DFT results

formula; space group; method; result
cubic HfMnCo4; #216; r2SCAN; "real relative permittivity (n² − k²) at 633 nm -5.4; ε2 at 633 nm 26"
orthorhombic TbMgNi; #63; r2SCAN; "real relative permittivity (n² − k²) at 633 nm -9.7; ε2 at 633 nm 21"
rhombohedral La6NiIr2Pt; #146; r2SCAN; "real relative permittivity (n² − k²) at 633 nm 1.1; ε2 at 633 nm 14"
monoclinic Pt5P2; #15; r2SCAN; ε2 at 633 nm 23
orthorhombic ZrMnAl2; #63; r2SCAN; "real relative permittivity (n² − k²) at 633 nm 1.8; ε2 at 633 nm 23"
orthorhombic Cu2Au2Si; #42; r2SCAN; "real relative permittivity (n² − k²) at 633 nm 0.28; ε2 at 633 nm 31"
hexagonal Ba2CaZn6; #191; r2SCAN; "real relative permittivity (n² − k²) at 633 nm -11; ε2 at 633 nm 8.2"
hexagonal LaTiB4; #191; r2SCAN; "real relative permittivity (n² − k²) at 633 nm 2.3; ε2 at 633 nm 19"
SmZn12; I4/mmm; r2SCAN; "real relative permittivity (n² − k²) at 633 nm 4.9; ε2 at 633 nm 35"
orthorhombic La5Sb4S; #71; r2SCAN+rVV10; "real relative permittivity (n² − k²) at 633 nm 8.5; ε2 at 633 nm 8.5"
hexagonal BaY2Zn6; #191; r2SCAN; "real relative permittivity (n² − k²) at 633 nm -6.7; ε2 at 633 nm 9.7"
monoclinic PtTe2Se2; #12; r2SCAN+rVV10; "real relative permittivity (n² − k²) at 633 nm 7.1; ε2 at 633 nm 18"
YZr5; Amm2; r2SCAN; "real relative permittivity (n² − k²) at 633 nm -2.3; ε2 at 633 nm 28"
SrAg2InGe; Imm2; r2SCAN; "real relative permittivity (n² − k²) at 633 nm 6.9; ε2 at 633 nm 16"
Ta3GeB2; P63/mmc; r2SCAN; "real relative permittivity (n² − k²) at 633 nm 3.4; ε2 at 633 nm 24"
orthorhombic Sn4Sb2TeSe; #42; r2SCAN+rVV10; "real relative permittivity (n² − k²) at 633 nm -15; ε2 at 633 nm 31"
cubic FeCoIrAl; #216; r2SCAN; "real relative permittivity (n² − k²) at 633 nm 21; ε2 at 633 nm 23"
monoclinic NbS; #8; r2SCAN; "real relative permittivity (n² − k²) at 633 nm 11; ε2 at 633 nm 22"
Ca2GaN; P21/m; r2SCAN; "real relative permittivity (n² − k²) at 633 nm 3.2; ε2 at 633 nm 3.8"
cubic Ti3MoN4; #221; r2SCAN; "real relative permittivity (n² − k²) at 633 nm -14; ε2 at 633 nm 6.1"
tetragonal Ca2Pd3InGa4; #115; r2SCAN; "real relative permittivity (n² − k²) at 633 nm -13; ε2 at 633 nm 9.0"
Zr2TaZn; P4/mmm; r2SCAN; "real relative permittivity (n² − k²) at 633 nm 2.4; ε2 at 633 nm 16"
monoclinic SrAu6In2Al2; #12; r2SCAN; "real relative permittivity (n² − k²) at 633 nm -15; ε2 at 633 nm 20"
orthorhombic Ag2Au; #63; r2SCAN; "real relative permittivity (n² − k²) at 633 nm -16; ε2 at 633 nm 4.0"